{"compound": "AgY₂Mg", "space_group": "P4mm", "method": "DFT (PBEsol)", "orientationally averaged ρλ figure of merit [10⁻¹⁶ Ω m²]": 11.98, "in-plane ρ0 × λ (⊥ c) [10⁻¹⁶ Ω m²]": 10.74, "product of resistivity and electron mean free path along the c direction [10⁻¹⁶ Ω m²]": 15.56, "ν (Hill average)": 0.332, "speed of sound (longitudinal, polycrystalline) [km s⁻¹]": 3.870, "shear sound speed (polycrystalline) [km s⁻¹]": 1.940}
{"compound": "AlRh₂Mg", "space_group": "P4/mmm", "method": "DFT (PBEsol)", "orientationally averaged ρλ figure of merit [10⁻¹⁶ Ω m²]": 11.48, "in-plane ρ0 × λ (⊥ c) [10⁻¹⁶ Ω m²]": 11.13, "product of resistivity and electron mean free path along the c direction [10⁻¹⁶ Ω m²]": 12.27, "ν (Hill average)": 0.256, "speed of sound (longitudinal, polycrystalline) [km s⁻¹]": 6.080, "shear sound speed (polycrystalline) [km s⁻¹]": 3.484}
{"compound": "NbPt2Ni", "space_group": "I-4m2", "method": "DFT (PBEsol)", "orientationally averaged ρλ figure of merit [10⁻¹⁶ Ω m²]": 12.62, "in-plane ρ0 × λ (⊥ c) [10⁻¹⁶ Ω m²]": 12.07, "product of resistivity and electron mean free path along the c direction [10⁻¹⁶ Ω m²]": 13.88, "ν (Hill average)": 0.326, "speed of sound (longitudinal, polycrystalline) [km s⁻¹]": 5.078, "shear sound speed (polycrystalline) [km s⁻¹]": 2.579}